## MnNaSe<sub>2</sub> (space group R-3m, no. 166)
DFT (r2SCAN) results
theoretical energy gap: 0.00 eV

## Y2CuAu3Al4 (space group P-4m2)
DFT (r2SCAN) results
Al 3p electron count per atom (filled states): 2.5
centroid of the occupied Al 3p PDOS (E<sub>F</sub> = 0): -3.22 eV